DFT results

crystal; symmetry; case; functional; remark; result
orthorhombic germanium selenide; -; Ga dopant on a Ge site (Ga_Ge); r2SCAN+rVV10 with HSE06 band edges; -; "transition level above valence band (+1/0) 0.29 eV; transition level below conduction band (+1/0) 1.07 eV; transition level above valence band (0/-1) 0.42 eV; transition level below conduction band (0/-1) 0.94 eV"
ordered Cd₀.₅Hg₀.₅S₀.₅Se₀.₅; No. 31; -; Stillinger-Weber (force field); without LO-TO splitting; top optical phonon 348 cm⁻¹
NbMoSi4; P2; -; DFT-r2SCAN; -; bulk modulus 201 GPa
BaAl2Te4; P4/nbm; interstitial Ba, in the growth that favours it most; r2SCAN+rVV10 with HSE06 band edges; further charges may be stable; formation energy with Fermi level in mid gap 0.52 eV
CsAlO(TeO₃); No. 62; -; DFT-r2SCAN; -; "density 4.50 g/cm³; energy above competing phases 16 meV/atom; cohesive energy 4.66 eV/atom"
CdAl₄O₇(110); No. 15; top layer O, then Al; DFT-r2SCAN; -; outer atoms move out from slab middle (O) 0.06 Å
TiMo₂GaC₂; No. 194; -; DFT-r2SCAN; -; "mean Bader basin volume (Ti) 7.7 Å³; mean Bader basin volume (Mo) 13.8 Å³; mean Bader basin volume (Ga) 16.0 Å³; mean Bader basin volume (C) 10.4 Å³"
KLa₂AgS₄; No. 63; -; DFT-HSE06; -; calculated band gap 2.35 eV
Mg₂CdY₃Cu₃; No. 38; -2.25% biaxial strain in the (001) plane; DFT (LDA); -; calculated band gap 0.00 eV
LiTl(110) [Pm3̄m] on MgB₂(101̄1) [P6/mmm]; -; -; r2SCAN+rVV10; -; "work of separation 1.49 J/m²; shortest distance across 2.32 Å; contact potential -0.0949 eV"
RhMn₃Ag₂; No. 38; -; PET-OMat-S (machine-learned potential); not the ground state; bulk modulus 94 GPa
ordered Cu₂SnSe₀.₅S₀.₅Te₂; No. 8; -; DFT (LDA); -; density of states within about 0.4 eV of the Fermi level 0.269 states/eV per atom
YAl₇N₈; No. 8; Si dopant on an Al site (Si_Al), site 4b at 0.25 0.26 0.51; DFT-HSE06; further charges may be stable; "transition level above valence band (+1/0) 4.48 eV; transition level below conduction band (+1/0) 0.05 eV"
Sr2CuZn; R3m; +3.6% uniaxial strain along [11-20]; AM05; doubtful; volume 31.1 Å³ per atom
Ba12AgAu6; Im-3; -; DFT-r2SCAN; -; hydrostatic bulk modulus 13.5 GPa
Ru₃PtGa₄; No. 47; -; DFT-r2SCAN; -; "electrons per atom (filled shells, Ru 4d) 7.5; band centre from the Fermi level (filled shells, Ru 4d) -2.07 eV; electrons per atom (filled shells, Pt 5d) 9.0; band centre from the Fermi level (filled shells, Pt 5d) -3.83 eV; electrons per atom (filled shells, Ga 4s) 0.9; band centre from the Fermi level (filled shells, Ga 4s) -7.66 eV"
Ta₂GaGe; No. 194; -; PET-OMat-S (machine-learned potential); -; "shear modulus (Hill average) 78.88 GPa; Young's modulus (Hill average) 199.4 GPa; elastic constant C11 208.3 GPa; elastic constant C12 69.87 GPa; elastic constant C13 129.3 GPa; elastic constant C33 218.1 GPa"
RbCeCdS₃; No. 63; -; r2SCAN+rVV10; -; "nearest neighbours (Cd–S) 2.48 Å; nearest neighbours (Ce–S) 2.87 Å; nearest neighbours (Rb–S) 3.35 Å"
Ca₂SnSe₃; No. 164; -; optB88-vdW; -; lowest optical phonon at the zone centre (negative if imaginary) 61.47 cm⁻¹
Gd₃Mg₃TlIn₂; No. 189; -; DFT-r2SCAN; -; resistivity times mean free path along worst axis 244 ×10⁻¹⁶ Ω m²
Fe₂IrRh₃Pt₃; No. 8; -; DFT-r2SCAN; not the ground state; net moment 0.93 μB per atom
HfSc₃Ta₄Ga₄; No. 107; -4.5% uniaxial strain along [100]; SevenNet-0 (machine-learned potential); -; lowest optical phonon at the zone centre (negative if imaginary) 25.04 cm⁻¹
Mg₂Al₂Te₂Se₃; No. 164; -; r2SCAN+rVV10; -; distance to the next valence band 0.00 eV
Ca2NiIrN2; P42/mnm; -; DFT-r2SCAN; -; bulk modulus 122 GPa